First-principles data

Formula, Space group, Functional, Theoretical energy gap [eV]
ScNi4P2, "P4_2/mnm, no. 136", r2SCAN, 0.0
NbMnPd6, "P4/mmm, no. 123", PBEsol, 0.0